Task: estimate the r2SCAN+rVV10 shifted to the HSE06 gap result for CsSb4O6I (P6/mmm).
Answer: ordinary refractive index at 589 nm 2.22 and refractive index at 589 nm for light polarized along c 2.01

Task: estimate the r2SCAN+rVV10 shifted to the HSE06 gap result for KYCuBr5 (C2/c).
Answer: n at 589 nm along the indicatrix axis 23° from the crystallographic c axis 1.85, refractive index n at 44° from [100] (λ = 589 nm) 1.90 and index of refraction for b-polarized light (589 nm) 1.91

Q: What does r2SCAN+rVV10 shifted to the HSE06 gap give for C10H6Br2 (Pnma)?
A: The RI at 589 nm (along a) is 1.84, the index of refraction for b-polarized light (589 nm) is 2.33 and the refractive index at 589 nm for light polarized along c is 2.60.

Task: estimate the r2SCAN+U shifted to the HSE06 gap result for BaCr10O15 (Cmce).
Answer: RI at 589 nm (along a) 1.83, index of refraction for b-polarized light (589 nm) 1.28 and refractive index at 589 nm for light polarized along c 1.66